Task: estimate the r2SCAN+U result for Rb2SrPuBr6 (P21/c).
Answer: energy above hull 0.0 meV/atom and density 4.22 g/cm³

Task: estimate the r2SCAN+rVV10 result for TlTbMgBr6 (P-31c) (remark: 4f levels left out).
Answer: energy above hull 31 meV/atom, density 4.74 g/cm³ and formation energy with spin-orbit coupling -1.691 eV/atom

Task: estimate the r2SCAN result for hexagonal SrNiO$_{3}$ (P6$_{3}$/mmc, No. 194).
Answer: energy above hull 17 meV/atom, cohesive energy 4.93 eV/atom and density 5.44 g/cm³

Task: estimate the r2SCAN+rVV10 result for NaTe$_{3}$ (P$\bar{3}$c1, No. 165).
Answer: energy above hull 6 meV/atom, cohesive energy 2.63 eV/atom, density 5.27 g/cm³ and formation energy with spin-orbit coupling -0.462 eV/atom
Experiment gives NaTe3 (P-3c1) a formation enthalpy of -0.5457 eV/atom.

Task: estimate the r2SCAN result for Y2SiO5 (Pnma).
Answer: energy above hull 80 meV/atom, cohesive energy 6.96 eV/atom and density 4.80 g/cm³
When Y2SiO5 (C2/c) is measured, the density is 4.54 g/cm³.

Q: What does r2SCAN+rVV10 give for Na$_{2}$Pa$_{2}$Te$_{5}$ (Cmce, No. 64)?
A: The energy above hull is 34 meV/atom, the cohesive energy is 4.26 eV/atom, the density is 6.86 g/cm³ and the formation energy with spin-orbit coupling is -1.090 eV/atom.

Q: What does r2SCAN+U give for Li$_{2}$AcUF$_{8}$ (I$\bar{4}$, No. 82)?
A: The energy above hull is 62 meV/atom and the density is 6.16 g/cm³.

Q: What does r2SCAN+rVV10 give for RbKBeI$_{4}$ (P2$_{1}$/m, No. 11)?
A: The energy above hull is 0.0 meV/atom, the cohesive energy is 2.92 eV/atom, the density is 3.92 g/cm³ and the formation energy with spin-orbit coupling is -1.264 eV/atom.